| compound | space group | functional | result |
|---|---|---|---|
| HfSnS2Se2 | C2 | DFT (PBEsol) | conventional cell volume 349.2 Å³; number of atoms in the cell 12 |
| TlIn2Ga2O6(AsO4) | R-3 | DFT (r2SCAN) | conventional cell volume (hexagonal axes) 1140 Å³; number of formula units Z 6 |